First-principles data

Within r2SCAN+rVV10, ordered W0.5Mo0.5Te0.5Se1.5 (space group P-6m2) is found to have an energy above hull of 26 meV/atom, a cohesive energy of 4.72 eV/atom, a density of 8.17 g/cm³ and a formation energy with spin-orbit coupling of -0.532 eV/atom.